Simulation summary

## Hf3Ni2CuZn3 in P-62m, hexagonal
r2SCAN meta-GGA results
unscreened free-electron (Drude) plasma energy: 3.85 eV
lowest of the three principal unscreened plasma energies: 2.79 eV
energy of the lowest plasmon mode: 14.96 eV
solar absorptance at zero transmittance: 43 %
light transmittance τ_v of a 10 nm layer: 17 %
hyperbolic window width: 0.00 eV

## Ti6GaSn in Pm-3, cubic
r2SCAN meta-GGA results
unscreened free-electron (Drude) plasma energy: 2.82 eV
energy of the lowest plasmon mode: 16.63 eV
solar absorptance at zero transmittance: 43 %
light transmittance τ_v of a 10 nm layer: 20 %
mean interband ε″ (800–2500 nm): 34

## Sr2PtAg3 in Cm, monoclinic
r2SCAN meta-GGA results
unscreened free-electron (Drude) plasma energy: 3.78 eV
lowest of the three principal unscreened plasma energies: 3.41 eV
energy of the lowest plasmon mode: 7.12 eV
plasmonic figure of merit −ε′/ε″ at 633 nm: 0.16
solar absorptance at zero transmittance: 45 %
light transmittance τ_v of a 10 nm layer: 34 %

## Ca8IrSn2 in C2/m
r2SCAN meta-GGA results
unscreened free-electron (Drude) plasma energy: 1.74 eV
lowest of the three principal unscreened plasma energies: 1.20 eV
energy of the lowest plasmon mode: 10.73 eV
solar absorptance at zero transmittance: 52 %
light transmittance τ_v of a 10 nm layer: 29 %
hyperbolic window width: 0.06 eV

## W10Si3B3 in Fmm2, orthorhombic
r2SCAN meta-GGA results
unscreened free-electron (Drude) plasma energy: 4.21 eV
lowest of the three principal unscreened plasma energies: 3.90 eV
plasmonic figure of merit −ε′/ε″ at 633 nm: 0.66
solar absorptance at zero transmittance: 31 %
light transmittance τ_v of a 10 nm layer: 25 %
hyperbolic window width: 0.00 eV

## PtAu2Sn2Ge2 in C2/m, monoclinic
r2SCAN meta-GGA results
unscreened free-electron (Drude) plasma energy: 5.96 eV
lowest of the three principal unscreened plasma energies: 4.77 eV
energy of the lowest plasmon mode: 15.27 eV
plasmonic figure of merit −ε′/ε″ at 633 nm: 0.56
solar absorptance at zero transmittance: 30 %
light transmittance τ_v of a 10 nm layer: 19 %

## Ni2SiP in P21/c, monoclinic
r2SCAN meta-GGA results
unscreened free-electron (Drude) plasma energy: 4.84 eV
lowest of the three principal unscreened plasma energies: 4.64 eV
energy of the lowest plasmon mode: 20.75 eV
plasmonic figure of merit −ε′/ε″ at 633 nm: 0.01
solar absorptance at zero transmittance: 42 %
light transmittance τ_v of a 10 nm layer: 32 %

## YIrIn5 in P4/mmm, tetragonal
r2SCAN meta-GGA results
unscreened free-electron (Drude) plasma energy: 4.77 eV
lowest of the three principal unscreened plasma energies: 4.12 eV
energy of the lowest plasmon mode: 12.47 eV
solar absorptance at zero transmittance: 40 %
light transmittance τ_v of a 10 nm layer: 20 %
hyperbolic window width: 0.00 eV

## BaAg2Sb2 in P4/nmm, tetragonal
r²SCAN+rVV10 results
unscreened free-electron (Drude) plasma energy: 4.19 eV
lowest of the three principal unscreened plasma energies: 2.09 eV
energy of the lowest plasmon mode: 1.69 eV
photon-energy span of the clear window above the plasmon: 0.00 eV
solar absorptance at zero transmittance: 51 %
light transmittance τ_v of a 10 nm layer: 33 %

## Zn5Ga7 in C2/m
r2SCAN meta-GGA results
unscreened free-electron (Drude) plasma energy: 9.16 eV
lowest of the three principal unscreened plasma energies: 8.02 eV
energy of the lowest plasmon mode: 13.51 eV
plasmonic figure of merit −ε′/ε″ at 633 nm: 2.2
solar absorptance at zero transmittance: 9 %
light transmittance τ_v of a 10 nm layer: 8 %

## RuZn15 in P-6m2
r2SCAN meta-GGA results
unscreened free-electron (Drude) plasma energy: 5.21 eV
energy of the lowest plasmon mode: 13.91 eV
solar absorptance at zero transmittance: 30 %
light transmittance τ_v of a 10 nm layer: 12 %
hyperbolic window width: 0.00 eV
mean interband ε″ (800–2500 nm): 53

## La2Rh3AuSn4 in P-4m2, tetragonal
r2SCAN meta-GGA results
unscreened free-electron (Drude) plasma energy: 4.14 eV
lowest of the three principal unscreened plasma energies: 2.89 eV
energy of the lowest plasmon mode: 13.35 eV
plasmonic figure of merit −ε′/ε″ at 633 nm: 0.10
solar absorptance at zero transmittance: 42 %
light transmittance τ_v of a 10 nm layer: 36 %

## ZnF3 in R-3c, rhombohedral
r2SCAN meta-GGA results
unscreened free-electron (Drude) plasma energy: 1.63 eV
lowest of the three principal unscreened plasma energies: 1.55 eV
energy of the lowest plasmon mode: 3.49 eV
photon-energy span of the clear window above the plasmon: 7.43 eV
plasmonic figure of merit −ε′/ε″ at 633 nm: 0.59
solar absorptance at zero transmittance: 51 %

## Pd6In2P in P-62m
r2SCAN meta-GGA results
unscreened free-electron (Drude) plasma energy: 4.67 eV
lowest of the three principal unscreened plasma energies: 4.26 eV
solar absorptance at zero transmittance: 42 %
light transmittance τ_v of a 10 nm layer: 21 %
hyperbolic window width: 0.00 eV
mean interband ε″ (800–2500 nm): 23

## Y3Pt4In2 in C2/m
r2SCAN meta-GGA results
unscreened free-electron (Drude) plasma energy: 3.92 eV
lowest of the three principal unscreened plasma energies: 2.83 eV
energy of the lowest plasmon mode: 12.29 eV
plasmonic figure of merit −ε′/ε″ at 633 nm: 0.38
solar absorptance at zero transmittance: 40 %
light transmittance τ_v of a 10 nm layer: 36 %

## PdCuIn4 in I422, tetragonal
r2SCAN meta-GGA results
unscreened free-electron (Drude) plasma energy: 7.57 eV
lowest of the three principal unscreened plasma energies: 7.29 eV
energy of the lowest plasmon mode: 12.09 eV
plasmonic figure of merit −ε′/ε″ at 633 nm: 0.67
solar absorptance at zero transmittance: 22 %
light transmittance τ_v of a 10 nm layer: 19 %

## VSiAs in P4/nmm, tetragonal
r2SCAN meta-GGA results
unscreened free-electron (Drude) plasma energy: 1.96 eV
lowest of the three principal unscreened plasma energies: 1.82 eV
energy of the lowest plasmon mode: 20.72 eV
solar absorptance at zero transmittance: 49 %
light transmittance τ_v of a 10 nm layer: 16 %
hyperbolic window width: 0.00 eV

## Ca2MgCu4 in I4/mcm, tetragonal
r2SCAN meta-GGA results
unscreened free-electron (Drude) plasma energy: 4.55 eV
lowest of the three principal unscreened plasma energies: 3.52 eV
energy of the lowest plasmon mode: 10.38 eV
plasmonic figure of merit −ε′/ε″ at 633 nm: 0.88
solar absorptance at zero transmittance: 29 %
light transmittance τ_v of a 10 nm layer: 41 %

## InTiS2 in R-3m, rhombohedral
r2SCAN meta-GGA results
unscreened free-electron (Drude) plasma energy: 4.49 eV
lowest of the three principal unscreened plasma energies: 2.24 eV
energy of the lowest plasmon mode: 7.78 eV
plasmonic figure of merit −ε′/ε″ at 633 nm: 0.34
solar absorptance at zero transmittance: 44 %

## Pd7P3 in R-3, rhombohedral
r2SCAN meta-GGA results
unscreened free-electron (Drude) plasma energy: 2.94 eV
lowest of the three principal unscreened plasma energies: 2.87 eV
energy of the lowest plasmon mode: 18.44 eV
plasmonic figure of merit −ε′/ε″ at 633 nm: 0.20
solar absorptance at zero transmittance: 43 %
light transmittance τ_v of a 10 nm layer: 32 %

## VAgSb in P4/nmm
r2SCAN meta-GGA results
unscreened free-electron (Drude) plasma energy: 3.47 eV
lowest of the three principal unscreened plasma energies: 0.89 eV
energy of the lowest plasmon mode: 14.89 eV
solar absorptance at zero transmittance: 46 %
light transmittance τ_v of a 10 nm layer: 24 %
hyperbolic window width: 0.00 eV

## Hf2TiAuC in P4/mmm, tetragonal
r2SCAN meta-GGA results
unscreened free-electron (Drude) plasma energy: 3.00 eV
lowest of the three principal unscreened plasma energies: 2.85 eV
energy of the lowest plasmon mode: 13.69 eV
solar absorptance at zero transmittance: 52 %
light transmittance τ_v of a 10 nm layer: 24 %
hyperbolic window width: 0.00 eV

## Ti2WGe2 in P4/mbm, tetragonal
r2SCAN meta-GGA results
unscreened free-electron (Drude) plasma energy: 2.48 eV
lowest of the three principal unscreened plasma energies: 2.40 eV
energy of the lowest plasmon mode: 19.83 eV
solar absorptance at zero transmittance: 45 %
light transmittance τ_v of a 10 nm layer: 26 %
hyperbolic window width: 0.00 eV

## Ir2ZnB in Cmcm, orthorhombic
r2SCAN meta-GGA results
unscreened free-electron (Drude) plasma energy: 5.65 eV
lowest of the three principal unscreened plasma energies: 4.73 eV
energy of the lowest plasmon mode: 23.64 eV
solar absorptance at zero transmittance: 45 %
light transmittance τ_v of a 10 nm layer: 29 %
hyperbolic window width: 0.00 eV